formula & space group & method & remark & result \\
\hline
NbIO6 & P21/c & r2SCAN+D4 & - & total spin moment 0.00 μB/formula unit \\
cubic Fe$_{2}$CuSe$_{4}$ & Fd$\bar{3}$m, #227 & DFT (PBEsol) & other calculations of this phase find no net moment & magnetic moment per formula unit 1.08 μB \\
Ru3Co & Imm2 & DFT (PBEsol) & another spin order may be lower & net moment per formula unit 0.68 μB \\
rhombohedral CaSrO$_{2}$ & R$\bar{3}$m, #166 & DFT (r2SCAN) & - & magnetic moment 0.00 μB per formula unit \\
beta-iron(II) sulfate & - & optB86b-vdW & in its own antiferromagnetic order & net magnetic moment 0.00 μB per formula unit \\
monoclinic Ga$_{3}$CuO$_{5}$ & C2/m, #12 & DFT (r2SCAN) & - & total magnetic moment 0.00 μB per formula unit \\
rhombohedral Cd$_{3}$Hg$_{3}$TlGeAs$_{3}$S$_{12}$ & R3, #146 & r2SCAN+rVV10 & - & magnetic moment per formula unit 0.00 μB \\
trigonal Zr$_{4}$B$_{2}$C$_{2}$O & P$\bar{3}$m1, #164 & DFT (PBEsol) & - & magnetic moment 0.00 μB/formula unit \\
orthorhombic Cu$_{2}$SiSeS$_{2}$ & Imm2, #44 & B3LYP & - & total spin moment 0.00 μB per formula unit \\
CuO & P63mc & hybrid DFT (HSE06) & doubtful; another spin order may be lower & total magnetic moment per formula unit 1.0 μB \\
Cs2Sn4Se9 & C2 & r2SCAN+rVV10 & - & net magnetic moment 0.00 μB/formula unit \\
double perovskite IrLaBa$_{2}$O$_{6}$ & R$\bar{3}$, #148 & DFT (PBE) & - & net magnetic moment 2.0 μB per formula unit \\
rhombohedral Ga$_{2}$Ti$_{2}$N & R$\bar{3}$m, #166 & DFT (r2SCAN) & - & magnetic moment per formula unit 0.00 μB \\
FeCuAs2O6 & R3 & DFT (PBEsol) & another spin order may be lower & total magnetic moment 2.95 μB/formula unit \\
monoclinic Ag$_{5}$S$_{3}$ & C2, #5 & r2SCAN+rVV10 & - & total magnetic moment per formula unit 0.00 Bohr magnetons \\
monoclinic CrBi$_{2}$Tl$_{3}$Te$_{6}$ & C2/m, #12 & r2SCAN+rVV10 & - & total magnetic moment 3.01 μB/formula unit \\
Sr2AlMnO5F & Pmmm & HSEsol & not the ground state & net moment per formula unit 3.00 μB \\
triclinic Ag$_{3}$LiRbCl$_{5}$ & P1, #1 & hybrid DFT (HSE06) & - & magnetic moment 0.00 μB/formula unit \\
Pd3Fe2Ge4O14 & P321 & PBE+U & another spin order may be lower & magnetic moment per formula unit 4.00 μB \\
orthorhombic Ce2Co3FeP4 & C222 & optB86b-vdW & another spin order may be lower & magnetic moment per formula unit 1.72 μB \\
AlBr3 & P21/c & r2SCAN+rVV10 & - & magnetic moment per formula unit 0.00 μB \\
orthorhombic Sn$_{2}$CuCo$_{5}$ & Pmm2, #25 & rev-vdW-DF2 & another spin order may be lower & total magnetic moment per formula unit 4.71 Bohr magnetons \\
monoclinic S$_{6}$O (hexasulfur monoxide) & P2$_{1}$, #4 & r2SCAN+D4 & - & net magnetic moment 0.00 μB per formula unit \\
natisite-type lithium vanadyl silicate & - & DFT (r2SCAN) & - & total spin moment 0.00 μB per formula unit \\
orthorhombic GaCu$_{4}$Eu & Cmmm, #65 & DFT (r2SCAN) & - & magnetic moment per formula unit 0.00 μB \\
rhombohedral MgSb$_{2}$I$_{2}$ & R$\bar{3}$m, #166 & HSE06+D3 & - & total magnetic moment per formula unit 0.00 Bohr magnetons \\
BaZnInPb2 & I4mm & DFT (r2SCAN) & - & magnetic moment 0.00 μB/formula unit \\
cubic SnIrHf & F$\bar{4}$3m, #216 & DFT (r2SCAN) & - & net magnetic moment 0.00 μB/formula unit \\
tetragonal W$_{7}$Ta & P4/mmm, #123 & optB86b-vdW & - & total magnetic moment per formula unit 0.00 μB \\
trigonal CuNa$_{3}$F$_{4}$ & P$\bar{3}$m1, #164 & DFT (r2SCAN) & - & net magnetic moment 0.00 μB/formula unit \\
orthorhombic FeBaTeO$_{6}$ & C222$_{1}$, #20 & r2SCAN+U & the magnetic order is undecided & magnetic moment 4.00 μB/formula unit \\
defect chalcopyrite zinc gallium telluride & I$\bar{4}$, #82 & r2SCAN+rVV10 & - & total spin moment per formula unit 0.00 μB \\